First-principles data

| formula | space group | system | functional | remark | result |
|---|---|---|---|---|---|
| Na2CaP2S6·8H2O | C2/c, No. 15 | - | r2SCAN+rVV10 | - | average QTAIM charge of Na 0.88 e; average QTAIM charge of Ca 1.68 e; average QTAIM charge of H 0.59 e; average QTAIM charge of P 1.39 e; average QTAIM charge of O -1.26 e; average QTAIM charge of S -0.94 e |
| Al2BAs3 | P3m1 | at 3 GPa | MN12-SX | - | theoretical smallest valence-to-conduction band gap at the same k-point 1.340 eV |
| Mg2In5Bi4 | P2/m, No. 10 | - | r2SCAN+rVV10 | - | In-5s N(EF) per eV per In atom 0.10; In-5p N(EF) per eV per In atom 0.25; Bi-6s N(EF) per eV per Bi atom 0.036; Bi-6p N(EF) per eV per Bi atom 0.50 |
| Cu6Ge2S | P-62m | on the lattice of Pd6Ge2S | DFT (r2SCAN) | - | average Cu-site bond length (first coordination sphere) 2.833 Å |
| Ag5ScF8 | C2, No. 5 | - | r2SCAN + spin-orbit coupling | The undoped crystal's own electrons and holes change the coefficient by 10 μV/K or more up to 10¹⁹ per cm³ at 900 K, and the second set's often at heavier doping and lower temperature too. Those values, of which some even have their sign reversed, hang on the gap, and on giving electrons and holes the same relaxation time. r2SCAN usually makes a gap too narrow. HSE06 gives these bands a gap of 2.71 eV; The holes are so heavy that they may hop rather than move in bands, which the calculation assumes | intrinsic thermopower at 900 K with a scattering rate proportional to the density of states -676 μV K⁻¹ |
| Hf3TiN4 | Pm-3m, No. 221 | - | DFT (r2SCAN) | - | visible transmittance T_vis at a film thickness of 10 nm 63 %; interband ε2 averaged over 800–2500 nm 12 |
| antiperovskite Sr3SnO | Pm-3m, No. 221 | - | r2SCAN+rVV10 | - | atomic volume 26.9 A^3/atom |
| K4TlF5 | I4/m, No. 87 | - | r2SCAN shifted to the HSE06 gap + spin-orbit coupling | - | refractive index for 589 nm light polarised normal to the c axis 1.58; refractive index at 589 nm for light polarized along c 1.60 |
| BaGeAs2O8 | C2/m, No. 12 | - | DFT (r2SCAN) | - | lowest zone-center optical phonon frequency (negative if imaginary) 66.09 cm⁻¹; mean electronic dielectric constant ε∞ 3.114; static refractive index n(0) averaged over directions 1.764 |
| CaMgAl2O5 | Cm, No. 8 | - | DFT (r2SCAN) | - | optical absorption threshold at 10 per micron 6.267 eV; reflectivity R(λ = 589 nm) 7.713 %; real refractive index (589 nm) 1.769; k (589 nm) 0.000; real refractive index (193 nm) 2.064; k (193 nm) 0.174 |
| Fe10O11 (101) surface | P-1, No. 2 | O-terminated, with Fe beneath | r2SCAN+U | - | outward displacement of the outermost O atoms relative to the slab centre 0.03 Å |
| Rb2CuBr2Cl2 (100) surface | Cmce, No. 64 | Br-terminated, with Rb beneath, from the bulk band edges | hybrid DFT (HSE06) | - | CBM depth below vacuum 3.93 eV |
| TlAlTe2 | I4/mcm | - | r2SCAN+rVV10 | - | ΔHf -0.55 eV/atom |
| Nb4Ni3 | P6/mmm, No. 191 | - | DFT (PBEsol) | without LO-TO splitting | highest Γ-point phonon frequency 339 cm⁻¹ |
| monoclinic NiP2 | - | (010)-plane biaxial strain: +3%, cell clamped out of plane | DFT (PBEsol) | - | lowest zone-center optical phonon frequency (negative if imaginary) 101.9 cm⁻¹ |
| Sr6Bi2NS | Fm-3m, No. 225 | - | r2SCAN+rVV10 | - | EFG Vzz (Sr) -15.1 ×10²¹ V/m²; EFG asymmetry (Sr) 0.00; Sr quadrupolar coupling constant CQ (absolute value) 111 MHz; max. NQR freq. (Sr) 18.6 MHz; EFG Vzz (N) 0.00 ×10²¹ V/m²; EFG Vzz (S) 0.00 ×10²¹ V/m² |